Cd6S5Se (No. 160), at 0.5 GPa
functional: r²SCAN
volumetric strain: -0.814 %

AlN4Sc2Y (No. 166), at 6 GPa
functional: HSE
volumetric strain: -2.662 %